Calculated properties

We ran r²SCAN on amorphous SiO₂/HfO₂ with a dipole layer of Pm oxide (remark: a learned potential made the glass) and found that its added thickness is 2.66 Å and its per-cation energy referenced to the corresponding crystalline oxide is -0.294 eV.